Simulation summary

Q: What does rVV10 give for a sheet of PbZnSeTe (bilayer, one layer rotated by 180°, Se at the hollow site) (remark: doubtful)?
A: The ionization energy is 5.37 eV.

Q: What does DFT-r2SCAN give for Rb<sub>4</sub>B<sub>9</sub>S<sub>9</sub>(1-10) (P-1) (terminated by S over Rb, from the bulk band edges)?
A: The surface ionization energy is 5.20 eV.

Q: What does r2SCAN+U give for the (100) surface of spinel MnFe2O4 (Fd-3m) (ending in half a plane of Mn over 2 O, from the bulk band edges)?
A: The surface ionization energy is 5.02 eV.

Q: What does DFT-HSE06 give for K<sub>2</sub>MnV<sub>2</sub>O<sub>7</sub>(001) (P-42<sub>1</sub>m) (terminated by 2 K over 2 O, from the bulk band edges)?
A: The surface ionization energy is 4.14 eV.